Calculated properties

ThAgPO in P4/nmm by HSE06 + spin-orbit coupling → intrinsic thermopower at 300 K -102 μV/K, intrinsic thermopower at 600 K -63 μV/K, intrinsic thermopower at 900 K -44 μV/K
orthorhombic Zr2Ni3 in Cmce by r²SCAN → avg. Bader vol. (Zr) 14.7 Å^3, avg. Bader vol. (Ni) 15.5 Å^3
orthorhombic Sr3Tl5 in Cmcm by r²SCAN → imaginary part of the dielectric constant due to interband transitions at 0.5 eV 92, imaginary part of the dielectric constant due to interband transitions at 0.75 eV 71, imaginary part of the dielectric constant due to interband transitions at 1 eV 52, imaginary part of the dielectric constant due to interband transitions at 1.25 eV 36, imaginary part of the dielectric constant due to interband transitions at 1.5 eV 25, imaginary part of the dielectric constant due to interband transitions at 2 eV 13
cubic Ta6NiAu in Pm-3 by r²SCAN → D(E_F) with spin-orbit interaction 1.40 per eV per atom
orthorhombic CdSnAsP in I212121, oxygen-on-phosphorus substitution (O_P) by r2SCAN+rVV10 with HSE06 band edges (remark: further charges may be stable) → ε(+/-) − E_v 0.67 eV, E_c − ε(+/-) 0.07 eV
CsYFeCl6 in C2 by r2SCAN+U+rVV10 → hole effective mass along the a axis 14 m₀
hexagonal La3BeTiS7 in P63 by r²SCAN → Weiss temperature -127 K
monoclinic SrCrN2 in P21/c by r²SCAN → convex hull distance ΔE_hull 82 meV per atom, atomization energy per atom 4.67 eV per atom, theoretical density 4.69 g/cc
cubic Ru5Ni3 in Im-3m by r²SCAN → formation energy 0.4 eV per atom
orthorhombic CaMgRh in Pnma by r²SCAN → imaginary part of the dielectric constant due to interband transitions at 0.5 eV 53, imaginary part of the dielectric constant due to interband transitions at 0.75 eV 41, imaginary part of the dielectric constant due to interband transitions at 1 eV 32, imaginary part of the dielectric constant due to interband transitions at 1.25 eV 28, imaginary part of the dielectric constant due to interband transitions at 1.5 eV 24, imaginary part of the dielectric constant due to interband transitions at 2 eV 16
monoclinic C10H6CdN10O6 in C2/c by r2SCAN+rVV10 → convex hull distance ΔE_hull 535 meV per atom, atomization energy per atom 4.79 eV per atom, theoretical density 2.15 g/cc
hexagonal La3Fe13B2 in P6/mmm by r²SCAN → B magnetic moment -0.21 Bohr magnetons
monoclinic In3Ga2Al2Sb7 in Cm, neutral indium vacancy (V_In) (site 2 of 3), 42-atom supercell, elemental reference states by r²SCAN → energy of formation 2.4 eV
monoclinic CaFeF5 in P21/c by r2SCAN+U → rigidity modulus 28.9 GPa, E-modulus 73.9 GPa, ν 0.28, theoretical density 3.19 g/cc, K 53.9 GPa, A^U 2.6; vs experimental value: density = 3.22 g/cm³
FrFe2S3 in Cmcm by r2SCAN+rVV10 → minimum iron–sulfur bond distance d_min 2.21 Å, minimum francium–sulfur bond distance d_min 3.64 Å
MgPd2 in C2/m by r²SCAN → imaginary part of the dielectric constant due to interband transitions at 0.5 eV 54, imaginary part of the dielectric constant due to interband transitions at 0.75 eV 33, imaginary part of the dielectric constant due to interband transitions at 1 eV 23, imaginary part of the dielectric constant due to interband transitions at 1.25 eV 23, imaginary part of the dielectric constant due to interband transitions at 1.5 eV 24, imaginary part of the dielectric constant due to interband transitions at 2 eV 20